{"formula": "CsNaH2", "sg": "R3m", "xc": "optB88-vdW", "remark": "doubtful", "hole eff. mass (directional harmonic avg.) [m₀]": 0.915}
{"formula": "trigonal Sc₂MnRh₃(11-20) surface", "sg": "P-3m1", "case": "8.8 Å thick film", "xc": "DFT (PBEsol)", "near-Fermi-level density of states (DOS, window half-width ≈ 0.2 eV) [states/eV per atom]": 0.620, "spin polarisation in the vicinity of the Fermi level [%]": -8.45, "highest spin magnetic moment among all atomic sites [μB]": 3.931}
{"formula": "rhombohedral TlBiS₂ (thallium bismuth sulfide)", "sg": "R3m", "xc": "evGW0@r²SCAN", "computed E_g^dir [eV]": 1.296, "expt.": "TlBiS2 (R-3m): band gap = 0.4 eV"}
{"formula": "hexagonal InN (11-20)/hexagonal WS₂ (0001) heterointerface", "xc": "r²SCAN+rVV10 with HSE06 band edges", "valence-band edge of InN above that of WS₂ [eV]": -0.05, "conduction-band edge of InN above that of WS₂ [eV]": -0.87}
{"formula": "orthorhombic Zr₂TeSe₂", "sg": "Immm", "xc": "r²SCAN+rVV10", "principal component of the electric field gradient at the selenium site [×10²¹ V/m²]": 0.54, "(V_xx − V_yy)/V_zz at the Se site": 0.21}
{"formula": "rhombohedral CaNi₈F₂₄", "sg": "R32", "xc": "r2SCAN meta-GGA", "average volume per atom [Å^3/atom]": 11.8}
{"formula": "tetragonal Ca₂MgNAs", "sg": "P4/mmm", "xc": "DFT-LDA", "formation energy [eV per atom]": -1.33}
{"formula": "WTaTiC3", "sg": "P-6", "xc": "AM05", "near-Fermi-level density of states (DOS, window half-width ≈ 0.2 eV) [states/eV per atom]": 0.921}
{"formula": "orthorhombic La₂MgAl", "sg": "Imm2", "xc": "r2SCAN meta-GGA", "density of states at the Fermi level [per eV per atom]": 0.92}
{"formula": "Cs3VBr6", "sg": "R-3c", "xc": "r²SCAN+U+rVV10", "effective DOS N_v (T = 300 K) [cm⁻³]": 8.5e+20, "energy separation to the next valence band of the same spin [eV]": 0.00, "energy distance to the opposite-spin VBM [eV]": 0.30}
{"formula": "orthorhombic Y₆NiCu₂", "sg": "Immm", "xc": "r2SCAN meta-GGA", "magnetization [T]": 0.023, "Fermi-level spin polarization [%]": -5}
{"formula": "monoclinic CoNi₂Cu₃Al₆", "sg": "Pm", "case": "under biaxial strain of +4.5% in the (001) plane", "xc": "r2SCAN meta-GGA", "remark": "doubtful", "E_strain [meV atom⁻¹]": 34.27, "average in-plane stress (σ_xx + σ_yy)/2 (tensile > 0) [GPa]": 9.472}
{"formula": "hexagonal Sc₃AgAl₃Si₂", "sg": "P-62m", "xc": "r2SCAN meta-GGA", "principal component of the electric field gradient at the aluminum site [×10²¹ V/m²]": -0.56, "(V_xx − V_yy)/V_zz at the Al site": 0.18, "abs(C_Q) for Al [MHz]": 1.98, "highest Al NQR frequency [MHz]": 0.589, "principal component of the electric field gradient at the silicon site [×10²¹ V/m²]": -2.41, "(V_xx − V_yy)/V_zz at the Si site": 0.00}
{"formula": "triclinic Bi₇Nb₃O₁₈", "sg": "P1", "xc": "r2SCAN meta-GGA", "formation energy [eV per atom]": -1.95}
{"formula": "tetragonal CoCuAs", "sg": "P4/nmm", "xc": "r2SCAN meta-GGA", "reflectivity at 450 nm [%]": 43, "reflectivity at 550 nm [%]": 45, "reflectivity at 633 nm [%]": 47, "reflectivity at 650 nm [%]": 49}
{"formula": "Cs3LaBr6", "sg": "C2/c", "case": "(100) surface, ending in 0.5 Cs (out of 2 Cs) over 3 Br, Cs, La, Cs, 3 Br, 2 Cs and 2 Br, from the bulk band edges", "xc": "HSE06 hybrid DFT", "VBM depth below vacuum [eV]": 5.69}
{"formula": "monoclinic BaCuN", "sg": "C2/c", "xc": "r²SCAN + SOC", "remark": "The undoped crystal's own electrons and holes change the coefficient by 10 μV/K or more up to 10²⁰ per cm³ at 300 K, up to 10²⁰ at 600 K and up to 10²¹ at 900 K, and the second set's often at heavier doping and lower temperature too. Those values, of which some even have their sign reversed, hang on the gap, and on giving electrons and holes the same relaxation time. r2SCAN can close a real gap. HSE06 gives these bands a gap of 0.55 eV", "thermopower S at 300 K (undoped, direction of third-highest electrical conductivity) [μV K⁻¹]": -42, "thermopower S at 600 K (undoped, direction of third-highest electrical conductivity) [μV K⁻¹]": -64, "thermopower S at 900 K (undoped, direction of third-highest electrical conductivity) [μV K⁻¹]": -85}
{"formula": "rhombohedral BaCaRhGa", "sg": "R3m", "xc": "r²SCAN+rVV10", "imaginary part of the interband dielectric function at 0.5 eV": 95, "imaginary part of the interband dielectric function at 0.75 eV": 45, "imaginary part of the interband dielectric function at 1 eV": 21, "imaginary part of the interband dielectric function at 1.25 eV": 14, "imaginary part of the interband dielectric function at 1.5 eV": 16, "imaginary part of the interband dielectric function at 2 eV": 9.4}
{"formula": "Fe2IrAl3", "sg": "P4/mmm", "case": "(101) surface, 11.0 Å film", "xc": "DFT (PBEsol)", "near-Fermi-level density of states (DOS, window half-width ≈ 0.2 eV) [states/eV per atom]": 0.690, "spin polarisation in the vicinity of the Fermi level [%]": -28.63, "highest spin magnetic moment among all atomic sites [μB]": 2.699}
{"formula": "rhombohedral LiCuF₂", "sg": "R-3m", "xc": "r2SCAN meta-GGA", "conduction-band effective mass parallel to the ab plane [m₀]": 3.6, "electron m* (∥ c) [m₀]": 0.73}
{"formula": "AgGaNb2S5", "sg": "P3m1", "xc": "r²SCAN+rVV10", "formation energy [eV per atom]": -0.99}
{"formula": "monoclinic InGaZnO₄ (IGZO)", "sg": "P2/m", "case": "Li_Zn–V_O complex, ordered alloy", "xc": "PBE0", "(−/+) CTL above the VBM [eV]": 3.25}
{"formula": "Ba2Ir2Ga5", "sg": "P4/mmm", "xc": "r2SCAN meta-GGA", "reflectivity at 450 nm [%]": 42, "reflectivity at 550 nm [%]": 39, "reflectivity at 633 nm [%]": 38, "reflectivity at 650 nm [%]": 37}
{"formula": "Rb2KNpF8", "sg": "I-4m2", "xc": "r²SCAN+U", "formation energy [eV per atom]": -3.35}
{"formula": "tetragonal CuInGa₄Te₈", "sg": "P-42m", "xc": "r²SCAN+rVV10", "effective hole mass parallel to the ab plane [m₀]": 0.46, "hole effective mass along the c axis [m₀]": 1.2}
{"formula": "MnSiO3", "sg": "P21/c", "xc": "BLYP", "formation energy [eV per atom]": -2.34, "expt.": "MnSiO3 (P-1): formation enthalpy = -302.5 kcal/mol (298 K, crystalline)"}
{"formula": "monoclinic Pd₈SnGe₂", "sg": "C2/m", "xc": "r2SCAN meta-GGA", "ρλ along the worst axis [×10⁻¹⁶ Ω m²]": 19.2}
{"formula": "monoclinic CsRb₅Au₂Br₄", "sg": "C2/m", "xc": "HSE06 hybrid DFT", "computed E_g [eV]": 3.75}
{"formula": "monoclinic Ni₅Ge₃", "sg": "C2/c", "xc": "r2SCAN meta-GGA", "charge-current spin polarization P_j (majority spin positive) [%]": 0.00, "lowest plasma frequency ω_p along any direction [eV]": 3.18, "intraband plasma frequency maximised over crystal directions [eV]": 3.62, "ρλ product [10⁻¹⁶ Ω m²]": 14.1, "(ρλ)_min (best transport axis) [10⁻¹⁶ Ω m²]": 13.0, "ρ_0λ along the worst transport axis [10⁻¹⁶ Ω m²]": 15.3}
{"formula": "trigonal KNaNbBr₆", "sg": "P-31c", "xc": "HSE06 hybrid DFT", "computed minimum direct energy gap [eV]": 1.46}
{"formula": "monoclinic yttrium niobate", "xc": "r2SCAN meta-GGA", "dominant Raman mode frequency [cm-1]": 811, "integrated intensity of the strongest Raman line as a percentage of the total": 28, "absolute Raman scattering efficiency of the strongest line [×10⁻⁹ per cm per sr]": 360, "total Raman efficiency S_tot [×10⁻⁹ per cm per sr]": 1300, "mean ε_∞": 4.47}
{"formula": "orthorhombic SrLaON", "sg": "Pmma", "case": "T/K = 300", "xc": "r2SCAN meta-GGA", "cubic anharmonic force as a percentage of the harmonic force at classical thermal displacements": 16, "four-phonon percentage of the total scattering rate of heat-carrying phonons": 7, "percentage of lattice thermal conductivity from wave-like tunnelling": 2}